Calculated properties

[r²SCAN] Rb2TeOF4 [Cmcm]: energy above the ground-state hull = 0.0 meV per atom, E_coh = 3.72 eV per atom, crystallographic density Dx = 4.22 g/cm^3, DFT+SOC formation energy = -2.443 eV per atom
[r2SCAN+rVV10] KBa3NpS6 [R-3c, rhombohedral]: energy above the ground-state hull = 1 meV per atom, E_coh = 4.91 eV per atom, crystallographic density Dx = 4.61 g/cm^3, DFT+SOC formation energy = -2.086 eV per atom
[r2SCAN+U] Cs2NpF7 [C2/c, monoclinic]: energy above the ground-state hull = 0.0 meV per atom, crystallographic density Dx = 5.69 g/cm^3
[r²SCAN] BaZnTeO5 [C2/c, monoclinic]: energy above the ground-state hull = 26 meV per atom, E_coh = 4.35 eV per atom, crystallographic density Dx = 5.91 g/cm^3, DFT+SOC formation energy = -1.846 eV per atom
[r²SCAN] Cs2Hg(CO3)2 [C2/m]: energy above the ground-state hull = 13 meV per atom, E_coh = 4.60 eV per atom, crystallographic density Dx = 4.78 g/cm^3, DFT+SOC formation energy = -1.493 eV per atom
[r²SCAN] InB5O8(OH)2 [C2, monoclinic]: energy above the ground-state hull = 0.0 meV per atom, E_coh = 5.93 eV per atom, crystallographic density Dx = 3.83 g/cm^3
[r²SCAN] strontium tungsten oxide [Cmc21, orthorhombic]: energy above the ground-state hull = 99 meV per atom, E_coh = 6.31 eV per atom, crystallographic density Dx = 6.89 g/cm^3, DFT+SOC formation energy = -2.782 eV per atom [expt.: SrWO4 (I41/a): formation enthalpy = -393 kcal/mol, or -2.84 eV/atom (298 K); SrWO4 (scheelite, I41/a): density = 6.354 g/cm³]
[r2SCAN+rVV10] RbTlCuCl5 [C2/c]: energy above the ground-state hull = 67 meV per atom, E_coh = 2.97 eV per atom, crystallographic density Dx = 3.90 g/cm^3, DFT+SOC formation energy = -1.227 eV per atom